Calculated properties

When Sc2SiS (R-3m, no. 166) is calculated with r2SCAN with spin–orbit coupling (remark: The undoped crystal's own electrons and holes change the coefficient by 10 μV/K or more up to 10²¹ per cm³ at 300 K, up to 10²¹ at 600 K and up to 10²¹ at 900 K, and the second set's often at heavier doping and lower temperature too. Those values, of which some even have their sign reversed, hang on the overlap, and on giving electrons and holes the same relaxation time. r2SCAN can close a real gap. HSE06 gives these bands no gap), the Seebeck coefficient S (undoped, DOS scattering, 300 K) is -13 μV K⁻¹, the Seebeck coefficient S (undoped, DOS scattering, 600 K) is -27 μV K⁻¹ and the Seebeck coefficient S (undoped, DOS scattering, 900 K) is -36 μV K⁻¹.
We ran r2SCAN+rVV10 on orthorhombic WF6 and found that its calculated smallest direct gap is 5.54 eV.
We ran MVS on PdCuHf2 (P21/m, no. 11) (4/4 superlattice) and found that its mean density of states in a window of roughly ±0.4 eV centred on EF is 0.528 states/eV per atom.
When Mn4GeS8 (R-3m) is calculated with r2SCAN, the shear modulus is 34.6 GPa, the elastic modulus is 83.2 GPa, the lateral contraction ratio ν is 0.20, the mass per unit volume is 3.67 g/cc, the modulus of hydrostatic compression is 44.5 GPa and the AU is 0.36.
When InSiTe3 (C2/m, no. 12) is calculated with AK13, the calculated E_gap is 1.2 eV.
When TiPaLiO5 (C2/c, no. 15) is calculated with r2SCAN shifted to the HSE06 gap, the refractive index extrapolated to infinite wavelength is 1.93, the ε∞ is 3.73, the n at 589 nm is 1.97, the optical anisotropy Δn in the long-wavelength limit is 0.082, the optical birefringence at 589 nm is 0.090 and the Abbe number is 33.
When Co2FeCr (Imm2, no. 44) is calculated with r2SCAN, the formation energy per atom is 0.1 eV atom⁻¹.
We ran r2SCAN on IrRhMnTi (F-43m, no. 216) and found that its N_3d(EF) of Ti in states/(eV·Ti atom) is 0.34, its N_3d(EF) of Mn in states/(eV·Mn atom) is 0.089, its N_4d(EF) of Rh in states/(eV·Rh atom) is 0.12 and its N_5d(EF) of Ir in states/(eV·Ir atom) is 0.099.